{"compound": "Ba7HgTe6", "space_group": "C2/m, no. 12", "method": "DFT (PBE)", "E_form [eV per atom]": -1.57}
{"compound": "H2Li2Pt", "space_group": "I4/mmm, no. 139", "method": "phonons alone in PBEsol, at 300 K", "electron MFP at 300 K [nm]": 45.8}
{"compound": "LuAsO4 (lutetium arsenate)", "space_group": "I4_1/a, no. 88", "method": "r2SCAN meta-GGA", "elastic shear modulus [GPa]": 84, "E-modulus [GPa]": 216}
{"compound": "AlBe2F7", "space_group": "P6_3/m, no. 176", "method": "HSE06 hybrid DFT", "calculated energy gap [eV]": 10.53}
{"compound": "Chevrel-phase Mo6S8Y", "method": "r2SCAN meta-GGA", "ρ_calc [g/cm³]": 5.60, "decomposition energy (negative if stable) [meV atom⁻¹]": -29, "cohesive energy of the solid [eV per atom]": 5.17, "total DOS at the Fermi energy [per eV per atom]": 0.37}
{"compound": "α-rubidium azide", "method": "HSE06 hybrid DFT", "calculated minimum direct band gap [eV]": 5.60}
{"compound": "Nb3Ta", "space_group": "P4/mmm, no. 123", "method": "r2SCAN meta-GGA", "remark": "without LO-TO splitting", "maximum zone-center phonon frequency (no LO-TO splitting) [cm-1]": 213}
{"compound": "Al3GaN4", "space_group": "I-42m, no. 121", "system": "-4.5% biaxial strain in the (100) plane, other dimensions held", "method": "DFT (PBE)", "remark": "doubtful", "effective mass of electrons [m₀]": 0.38}